DFT results

r2SCAN meta-GGA predicts that CrRh2Pd [No. 123] has a unscreened plasma energy of free electrons of 5.81 eV, a least unscreened plasma energy over polarisations of 3.66 eV, a lowest plasmon of 9.16 eV, a plasmonic quality −ε1/ε2 at 633 nm of 0.65, a sunlight absorbed by an opaque piece of 25 % and a daylight through a 10 nm film of 14 %. r2SCAN meta-GGA gives Ba2LaCu4O8 [No. 65] a formation energy of -1.87 eV/atom. PET-OMat-S (machine-learned potential) predicts that ScGaGeTe [No. 11] ((2,2) superlattice) has a bulk modulus of 33 GPa. r2SCAN+rVV10 gives RbSmSe2 [No. 166] (T = 300 K) a frequency below which heat is carried (50%) of 53 cm-1 and a frequency below which heat is carried (90%) of 107 cm-1.